{"compound": "karrooite (MgTi2O5)", "method": "HSE06", "volume of the conventional unit cell [Å³]": 360.6, "number of formula units Z": 4, "volume per atom [Å³]": 11.27}
{"compound": "rock-salt PbTe", "space_group": "Fm-3m", "method": "LDA", "volume of the conventional unit cell (Z = 4) [Å³]": 262.5}
{"compound": "Ga1 O4 Sb1", "space_group": "C2/m", "method": "r2SCAN", "volume of the unit cell [Å³]": 298.7, "number of atoms in the cell": 24}
{"compound": "Ge1 Te1", "space_group": "Pnma", "method": "rVV10", "unit cell volume (8 atoms) [Å³]": 233.2}
{"compound": "Ba3Hf5O13", "space_group": "I-4m2", "method": "r2SCAN", "volume of the unit cell (42 atoms) [Å³]": 600.6}
{"compound": "Cl4 F2 Mo1 V1", "space_group": "C2/m", "method": "r²SCAN+U", "volume of the unit cell [Å³]": 345.1, "number of atoms in the cell": 16}
{"compound": "C1 N1 Nb2", "space_group": "P4/nmm", "method": "MACE-MPA-0 (machine-learned potential)", "unit cell volume (Z = 2) [Å³]": 90.37}
{"compound": "As2 Cd1 Sn1", "space_group": "P-4m2", "method": "rev-vdW-DF2", "unit-cell volume (4 atoms) [Å³]": 115.7, "volume per atom [Å³]": 28.92}
{"compound": "As2 Cd1 Rb2 Zn1", "space_group": "P-4m2", "method": "PBEsol", "conventional cell volume (6 atoms) [Å³]": 163.2}
{"compound": "Co1 Ge2", "space_group": "Fm-3m", "method": "PBEsol", "unit cell volume (12 atoms) [Å³]": 174.3, "volume per atom [Å³]": 14.53}
{"compound": "I5 In1 Sn2", "space_group": "Cmcm", "method": "r2SCAN", "volume of the conventional unit cell (Z = 4) [Å³]": 1520}
{"compound": "Al7PAs6", "space_group": "R3m", "method": "PBE", "unit cell volume (hexagonal axes, 42 atoms) [Å³]": 970.4}